* CrIrSe₄ [P2₁/c]: r2SCAN ΔHf -0.44 eV/atom
* ThOSe [P4/nmm]: LAK ΔHf -3.21 eV/atom
* AgAlTiSe4 [I-4]: HSE06 ΔHf -0.87 eV/atom
* LaRu₂Sb₂ [I4/mmm]: r2SCAN ΔHf -0.60 eV/atom
* MgGeBi₂ [P4/nmm]: r2SCAN+rVV10 ΔHf 0.03 eV/atom
* Au₄Zn₂In [R3̄m]: r2SCAN ΔHf -0.15 eV/atom
* C₁₄H₂₂I₂N₂O₄PtS₂ [P1̄]: r2SCAN+rVV10 ΔHf -0.25 eV/atom
* ScMnCo4 [F-43m]: PBEsol ΔHf -0.15 eV/atom
* RuNiZnGa [F-43m]: PET-OMat-S (machine-learned potential) ΔHf -0.24 eV/atom
* Cd₂SnPbSb₄ [I4̄]: revTPSS (remark: doubtful: it includes the strain energy of another functional's geometry) ΔHf 0.10 eV/atom
* Na4HgBr4 [I4/m]: r2SCAN+rVV10 ΔHf -1.49 eV/atom
* RbAcTa₂O₇ [P4/mmm]: r2SCAN ΔHf -3.22 eV/atom
* Hf₂ZnC [R3m]: r2SCAN ΔHf -0.58 eV/atom
* L10 CoPt [P4/mmm]: r2SCAN ΔHf -0.14 eV/atom
* Co(NH₃)₃(CN)₃ [R3̄]: r2SCAN+rVV10 ΔHf -0.19 eV/atom
* YMg₄Pd [Pmma]: r2SCAN ΔHf -0.34 eV/atom